DFT results

ScW<sub>2</sub>Re<sub>2</sub>C<sub>4</sub> [P3m1, No. 156]
functional: r²SCAN
elongation at peak tensile stress: 13 %
ideal strength under tension parallel to c: 57.3 GPa

cubic Laves phase GdFe<sub>2</sub>
functional: r²SCAN
elongation at peak tensile stress: 32 %
ideal tensile strength along ⟨100⟩: 15.6 GPa